First-principles data

| Compound | Space group | Method | Remark | Result |
|---|---|---|---|---|
| Zr2Si | P-62m | hybrid DFT (HSE06) | - | unit cell volume 176.8 Å³; number of formula units Z 3 |
| Li2K2SSe | P4mm, no. 99 | optB88-vdW | - | cell volume 136.8 Å³; number of formula units Z 1 |
| Li7AsO2 | Fd-3m, no. 227 | DFT (r2SCAN) | - | unit cell volume (Z = 8) 867.2 Å³ |
| CoTi | Pm-3m, no. 221 | EAM (force field) | not the ground state | unit cell volume 28.36 Å³; number of formula units Z 1; volume per atom 14.18 Å³ |
| MgAg2GeS4 | I-42m, no. 121 | DFT (r2SCAN) | - | conventional cell volume (Z = 2) 358.2 Å³; volume per atom 22.39 Å³ |
| Al2LaGe2 | P-3m1, no. 164 | DFT-PBE | - | cell volume (Z = 1) 114.6 Å³ |
| Ta2CoO7 | I-4m2, no. 119 | DFT (r2SCAN) | - | cell volume V (20 atoms) 252.6 Å³; volume per atom 12.63 Å³ |
| Bi2BaO6 | P-31m, no. 162 | r2SCAN+D4 | - | unit cell volume 155.6 Å³; number of formula units Z 1; volume per atom 17.29 Å³ |